DFT results

## tetragonal ThRb2Br6 (I4/m)
r2SCAN meta-GGA results
net magnetic moment: 0.00 μB per formula unit

## Li$_3$BeCd$_2$P$_3$ (Cc, No. 9)
r2SCAN meta-GGA results
magnetic moment per formula unit: 0.00 μB

## Na$_5$Hf$_2$F$_{13}$ (C2/m, No. 12)
r2SCAN meta-GGA results
net moment per formula unit: 0.00 μB

## pyrochlore Dy$_2$Sn$_2$O$_7$
r2SCAN meta-GGA results
remark: 4f moments left out
total spin moment: 0.00 μB per formula unit

## Gd$_3$UO$_4$Br$_4$ (Amm2, No. 38)
r2SCAN+rVV10 results
magnetic moment: 0.00 μB/formula unit

## Sr2CrOsO6 (Pmma)
r2SCAN+U results
net magnetic moment: 0.00 μB per formula unit

## Zn2O(CN2) (C2/c)
r2SCAN+rVV10 results
magnetic moment per formula unit: 0.00 μB

## Na$_3$La$_2$(BO$_3$)$_3$ (Amm2, No. 38)
r2SCAN meta-GGA results
magnetic moment per formula unit: 0.00 μB

## Ca$_2$Fe$_2$O$_5$ (Ima2, No. 46)
r2SCAN+U results
magnetic moment: 0.00 μB/formula unit

## Cs$_2$HgSnSe$_4$ (P$\bar{1}$, No. 2)
r2SCAN+rVV10 results
magnetic moment: 0.00 μB per formula unit

## TeSe (P3121)
r2SCAN+rVV10 results
net moment: 0.00 μB/formula unit

## Y$_4$Ir$_3$Au (P4/mmm, No. 123)
r2SCAN meta-GGA results
total spin moment: 0.00 μB per formula unit

## InGeTe$_2$ (R$\bar{3}$m, No. 166)
r2SCAN+rVV10 results
total spin moment: 0.00 μB/formula unit

## Y3NpPu2N6 (C2/m)
r2SCAN meta-GGA results
magnetic moment per formula unit: 0.00 μB

## Mn$_2$Ni$_3$Sb$_2$ (I$\bar{4}$2d, No. 122)
r2SCAN meta-GGA results
magnetic moment: 8.25 μB per formula unit

## Fe$_2$CoAuN (P4/mmm, No. 123)
OFR2 results
total spin moment: 6.38 μB per formula unit

## Cr$_5$Ge (P$\bar{3}$m1, No. 164)
r2SCAN meta-GGA results
magnetic moment: 2.01 μB per formula unit

## Nb$_2$AsP (Pmn2$_1$, No. 31)
DFT (PBEsol) results
total spin moment: 0.00 μB per formula unit

## Cs$_2$CdF$_4$ (I4/mmm, No. 139)
r2SCAN+rVV10 results
total magnetic moment per formula unit: 0.00 μB

## FeRuIrGe (F$\bar{4}$3m, No. 216)
r2SCAN meta-GGA results
total magnetization per formula unit: 4.6 μB

## CrB-type YSi (Cmcm, No. 63)
r2SCAN meta-GGA results
net moment per formula unit: 0.00 μB

## tetragonal Ga4Mn2Y (I4/mmm)
DFT (PBEsol) results
remark: other calculations of this phase find no net moment
net magnetic moment: 3.92 μB per formula unit

## Nb$_4$O$_5$ (P4$_2$/nmc, No. 137)
r2SCAN meta-GGA results
magnetic moment: 0.00 μB per formula unit

## LaLuZn$_2$ (Fm$\bar{3}$m, No. 225)
r2SCAN meta-GGA results
magnetic moment per formula unit: 0.00 μB